## Bi2 S9 Y4 (P3̄c1)
r2SCAN+rVV10 results
energy above hull: 40 meV/atom
cohesive energy: 5.07 eV/atom
density: 4.57 g/cm³
formation energy with spin-orbit coupling: -1.681 eV/atom

## chalcopyrite AgGaSe2 (I-42d)
r2SCAN and r2SCAN+rVV10 results
remark: signs depend on the cell's orientation
Pockels coefficient (r41): -3.80 pm/V
Pockels coefficient (r63): -3.46 pm/V

## Sn2 Sr1 Te3 (P3̄m1), (112̄0) surface, 4.5 Å thin film
hybrid DFT (HSE06) results
surface energy: 0.20 J/m2

## Ba2ScSbO6 (Fm-3m), Sb on Sc's site, in the growth that favours it most
r2SCAN with HSE06 band edges results
remark: further charges may be stable
formation energy with Fermi level at valence band top (charge +2): -5.09 eV
formation energy with Fermi level at valence band top (charge +1): -1.90 eV

## AlGaSb (62.5% Al)/InGaSb (56.25% In) heterojunction, strained to In₀.₅₆₂₅Ga₀.₄₃₇₅Sb (110)
HSE06 + spin-orbit coupling results
electron barrier from the first layer into the second: -0.440 eV
hole barrier from the first layer into the second: -0.176 eV
calculated first layer's gap: 0.793 eV
calculated second layer's gap: 0.176 eV

## Cu2 La1 Pt3 (Cmmm)
MACE-MPA-0 (machine-learned potential) results
lowest optical phonon at the zone centre (negative if imaginary): 57.62 cm⁻¹

## Al2 Ga3 Sr3 (Cmcm)
DFT (r2SCAN) results
permittivity at 633 nm (ε1): 4.3
permittivity at 633 nm (ε2): 25

## CrSb3(PO4)6 (R3)
r2SCAN+U results
remark: without LO-TO splitting
highest zone-center phonon: 1284 cm-1

## LaCo3O6 (C2/m)
r2SCAN+U shifted to the HSE06 gap results
refractive index at long wavelengths: 2.22
electronic permittivity: 4.91
refractive index at 589 nm: 2.30
birefringence at long wavelengths: 0.088
birefringence at 589 nm: 0.106
Abbe number: 20

## Ba1 Fe1 La1 O6 Sn1 (Pc)
r2SCAN+rVV10 results
remark: not the ground state
volume: 13.1 Å³/atom

## In1 S4 Se4 Ta4 (F4̄3m)
DFT (r2SCAN) results
hydrostatic bulk modulus: 72.9 GPa

## Al2 Au2 Zn1 (P3̄m1)
DFT (r2SCAN) results
bulk modulus: 117 GPa

## Mo (111)/monolayer GeSe
r2SCAN+rVV10 results
remark: the sheet didn't stay whole
unrelaxed work of separation: 4.247 J/m²
work function of the contact: 4.103 eV
change of vacuum level on adding the sheet: 0.515 eV

## K1 Pa1 S4 Tl2 (P2/m)
r2SCAN+rVV10 results
nearest neighbours (Pa–S): 2.55 Å
nearest neighbours (K–S): 3.07 Å
nearest neighbours (Tl–S): 3.09 Å

## Si1 Te2 Y3 (Immm)
r2SCAN+rVV10 results
states at the Fermi level: 0.33 per eV per atom

## Ca2Ag2US6 (C2/m)
r2SCAN+rVV10 results
electrons per atom (filled shells, Ag 4d): 9.8
band centre from the valence band top (filled shells, Ag 4d): -3.52 eV
electrons per atom (filled shells, U 6d): 2.9
electrons per atom (filled shells, U 5f): 2.8
band centre from the valence band top (filled shells, U 5f): -1.57 eV
electrons per atom (filled shells, S 3p): 4.8